Experiment gives BLiO2 (P21/c) a standard entropy of 51.5 J/(mol K) (298.15 K) and a heat capacity of 59.8 J/(mol K) (298.15 K). With PET-MAD, harmonic (on a structure that the potential relaxed and DFT didn't), we obtain for gamma-BLiO2 a first phononic band gap edge ratio from a machine-learned interatomic potential (upper/lower, 1 when there is no gap) of 1, an EZP (ML potential) of 112.9 meV per atom, a vibrational contribution to the entropy at T = 298 K (ML potential) of 35.2 J/(mol K) and a harmonic phonon heat capacity at 298 K calculated with a machine-learned potential of 53.6 J/(mol K).